RuAl4 (Cm) by r2SCAN → electrons per atom (filled shells, Ru 4d) 7.7, band centre from the Fermi level (filled shells, Ru 4d) -3.16 eV, electrons per atom (filled shells, Al 3p) 2.1, band centre from the Fermi level (filled shells, Al 3p) -4.63 eV
LaPdSb (P6_3/mmc) by r2SCAN+rVV10 → states at the Fermi level per eV per atom of its element (La 5d) 0.34, states at the Fermi level per eV per atom of its element (La 4f) 0.025, states at the Fermi level per eV per atom of its element (Pd 4d) 0.029, states at the Fermi level per eV per atom of its element (Sb 5s) 0.004, states at the Fermi level per eV per atom of its element (Sb 5p) 0.055
hexagonal ZnS(10-10) [4H polytype]/orthorhombic MgTi2O5(001) junction by r2SCAN+rVV10 with HSE06 band edges → valence offset (film less substrate) 0.83 eV, conduction offset (film less substrate) -0.18 eV
TiTaMnRh (P4mm) by r2SCAN → wavelength (dip in reflectance) 620 nm, reflectance (dip in reflectance) 51 %